Simulation summary

## Ca6N3ClF2 [#164]
r2SCAN results
mass density: 3.00 g/cm³
decomposition energy (negative if stable): 6 meV atom⁻¹
atomization energy per atom: 4.61 eV atom⁻¹

## Al2O3-SiO2-Y2O3-TiO2 glass (35.1 mol% Al2O3, 14.9 mol% TiO2 and 14.2 mol% Y2O3, balance SiO2)
r2SCAN+rVV10 results
remark: a learned potential made the glass
ρ: 3.424 g/cm³
Young's modulus of elasticity: 107.993 GPa
cation coordination number (mean): 4.835
mean nearest-neighbour bond distance: 1.912 Å
energy of formation ΔEf: -3.285 eV atom⁻¹